{"formula": "cubic CdRhNiTl", "sg": "F-43m", "xc": "HSE06", "remark": "without LO-TO splitting", "ω_max(Γ) [cm^-1]": 173}
{"formula": "hcp hafnium", "sg": "P6₃/mmc", "case": "under biaxial strain of -1% in the (10-10) plane", "xc": "HSE06", "remark": "without LO-TO splitting", "ω_max(Γ) [cm^-1]": 98}
{"formula": "cubic CuGaC₄N₄", "sg": "P-43m", "case": "uniaxial [111] strain of +0.75%", "xc": "r²SCAN", "remark": "without LO-TO splitting", "ω_max(Γ) [cm^-1]": 2284}
{"formula": "monoclinic C₅H₆O₆U", "sg": "P2₁/c", "xc": "r2SCAN+rVV10", "remark": "without LO-TO splitting", "ω_max(Γ) [cm^-1]": 3134}
{"formula": "monoclinic Ti₂V₂C₃", "sg": "C2/m", "xc": "PET-OMat-S (machine-learned potential)", "remark": "without LO-TO splitting", "ω_max(Γ) [cm^-1]": 701}
{"formula": "hexagonal GaBr₂I", "sg": "P6₃/mmc", "case": "under biaxial strain of -1% in the (11-20) plane", "xc": "r²SCAN", "remark": "without LO-TO splitting", "ω_max(Γ) [cm^-1]": 200}
{"formula": "MgIn2SnAs4", "sg": "I-42m", "case": "+0.5% biaxial strain in the (001) plane", "xc": "CHGNet 0.3.0 (machine-learned potential)", "remark": "without LO-TO splitting", "ω_max(Γ) [cm^-1]": 201}
{"formula": "A15 Mo₃Ga", "sg": "Pm-3n", "xc": "r²SCAN", "remark": "without LO-TO splitting", "ω_max(Γ) [cm^-1]": 270}